DFT results

According to DFT-r2SCAN, the neutral Pb vacancy in ordered PbZr0.5Ti0.5O3 [P4mm, No. 99] (Pb-rich) has a defect formation energy of 4.48 eV. At the MACE-MPA-0 (machine-learned potential) level, the neutral Al vacancy (site 1 of 4) in Al7P2As5 [I-4m2, No. 119] (relative to the pure elements, supercell of 70 atoms) shows a defect formation energy of 3.46 eV. According to DFT-r2SCAN, the neutral O vacancy in Sr6CaZr(BO3)6 [R-3, No. 148] (at (0.04, 0.87, 0.15), Wyckoff 18f, μ_O at the O-rich limit) has a defect formation energy of 6.53 eV. According to DFT-PBEsol, neutral Cu at an interstitial site in ordered Sn0.5Ge0.5 [P-4m2, No. 115] (32-atom host supercell, Ge-rich regime) has a defect formation energy of 1.12 eV.